Computed values

compound; space group; functional; N 2p orbital occupancy per atom; occupied N 2p band center relative to the valence band maximum [eV]; H 1s orbital occupancy per atom; occupied H 1s band center relative to the valence band maximum [eV]
C5H3CdN5O2; P21/c; r2SCAN+rVV10; 3.3; -4.14; 0.7; -6.16